Computed values

- ZnNa₂Ge₂S₆ (Cc): PBEsol volume of the unit cell (44 atoms) 1009 Å³
- Cu₂Be₂Ca₃As₄ (P-3m1): r2SCAN unit cell volume (11 atoms) 209.8 Å³, volume per atom 19.07 Å³
- PdZrSi₂ (Pmn2₁): PBEsol conventional cell volume 123.2 Å³, number of formula units Z 2
- α-InCl: r2SCANh cell volume (64 atoms) 1902 Å³
- Al₃Ir₆Nb₂Si (I4mm): PBEsol unit cell volume (24 atoms) 335.2 Å³
- InCe₃ (Pm-3m): PET-OMat-S (machine-learned potential) unit cell volume (4 atoms) 113.2 Å³
- In8P7Sb (Cm): GFN1-xTB (tight binding) conventional cell volume 876.4 Å³, number of formula units Z 2
- BiSc₃YTe₃ (Amm2): LDA volume of the conventional unit cell (16 atoms) 403.4 Å³
- Bi₅Sn₂Na₄ (P2/m): r2SCAN+rVV10 volume of the unit cell 351.9 Å³, number of atoms in the cell 11
- OsLaGe₃ (I4mm): rev-vdW-DF2 unit cell volume 208.3 Å³, number of atoms in the cell 10
- WRh5 (P-62m): PET-OMAD-S (machine-learned potential) unit-cell volume (6 atoms) 82.23 Å³
- Ge2N2O (Cmc21): r2SCAN unit-cell volume 276.0 Å³, number of formula units Z 4
- TlVC2 (R3m): PBEsol unit-cell volume (hexagonal axes) 170.6 Å³, number of formula units Z 3
- Nb₃WS₄Se₂Te₂ (P3m1): rev-vdW-DF2 unit cell volume 509.6 Å³, number of atoms in the cell 24
- Al₃AgNi₃Fe (P4mm): PET-OMat-S (machine-learned potential) unit-cell volume 99.80 Å³, number of formula units Z 1, volume per atom 12.48 Å³
- Be₂LiNaAs₂ (P-3m1): PET-OMat-S (machine-learned potential) unit-cell volume 103.6 Å³, number of formula units Z 1
- Hf₃CaBa₄O₁₂ (Im-3m): r2SCAN unit cell volume (40 atoms) 608.4 Å³
- FePdCo₃ (Cmcm): MACE-MPA-0 (machine-learned potential) unit-cell volume 246.5 Å³, number of atoms in the cell 20
- SnZnLi₂S₄ (I-42m): MACE-MPA-0 (machine-learned potential) volume of the unit cell (Z = 2) 346.6 Å³
- In₂AlSr₃ (P4/mmm): SG4 unit cell volume 188.1 Å³, number of atoms in the cell 6
- HfAl₂CdO₆ (P-3m1): PBE cell volume 115.0 Å³, number of atoms in the cell 10
- GaTlF₄ (I4/mcm): r2SCAN unit-cell volume 352.8 Å³, number of formula units Z 4
- Hf2SSe3 (P3m1): PET-MAD-S 1.6+D3(BJ) (machine-learned potential) cell volume 146.1 Å³, number of formula units Z 1
- Hg₂Cd₂MgSe₅ (C2): PBEsol (remark: doubtful: it relaxed to a cell whose proportions differ from the given one's by over 8%) unit cell volume 1124 Å³, number of formula units Z 4